{"compound": "LaCo2Ga2B (lanthanum cobalt gallium boride)", "space_group": "P4/mmm", "method": "DFT-r2SCAN", "net moment [μB/formula unit]": 1.78}
{"compound": "BaCu2SnSe4", "space_group": "Ama2", "method": "DFT-r2SCAN", "net moment [μB/formula unit]": 0.00}
{"compound": "GeSi", "space_group": "P21", "method": "DFT-HSE06", "net moment [μB/formula unit]": 0.00}
{"compound": "MnPt2Ni9 intermetallic", "space_group": "P-3m1", "method": "SOGGA11", "remark": "another spin order may be lower", "net moment [μB/formula unit]": 10.01}
{"compound": "AuGaHfO3 (gold gallium hafnium oxide)", "space_group": "P21/c", "method": "r2SCAN+rVV10", "net moment [μB/formula unit]": 0.00}
{"compound": "BaSn(BO3)2", "space_group": "R-3c", "method": "DFT-r2SCAN", "net moment [μB/formula unit]": 0.00}
{"compound": "potassium tetraselenotungstate", "space_group": "Fd-3m", "method": "DFT-r2SCAN", "net moment [μB/formula unit]": 0.00}
{"compound": "W3ReS6Se2", "space_group": "P3m1", "method": "DFT (LDA)", "net moment [μB/formula unit]": 0.00}
{"compound": "BeGeAsP", "space_group": "Cc", "method": "r2SCAN+rVV10", "net moment [μB/formula unit]": 0.00}
{"compound": "Fe2CoNi", "space_group": "Fm-3m", "method": "vdW-DF-cx", "net moment [μB/formula unit]": 7.85}
{"compound": "layered perovskite strontium pyroniobate", "space_group": "Cmc21", "method": "DFT-HSE06", "net moment [μB/formula unit]": 0.00}
{"compound": "AgAlSe2", "space_group": "P-4m2", "method": "DFT-r2SCAN", "net moment [μB/formula unit]": 0.00}